Formula  Space group  Functional  Re(ε) at 633 nm  Imaginary part of the dielectric function at 633 nm
hexagonal Zr₂Ti₂GaC₃  P6₃/mmc, #194  r2SCAN  1.5  18